Task: estimate the r2SCAN meta-GGA result for BaLaMnH6 [F-43m].
Answer: band gap Eg neglecting spin-orbit coupling (r2SCAN) 0.85 eV

Q: What does r2SCAN meta-GGA give for LuGaF6 [Fm-3m]?
A: The band gap Eg neglecting spin-orbit coupling (r2SCAN) is 6.71 eV.

Q: What does r2SCAN meta-GGA give for Ca4ReN5 [I4]?
A: The band gap Eg neglecting spin-orbit coupling (r2SCAN) is 1.82 eV.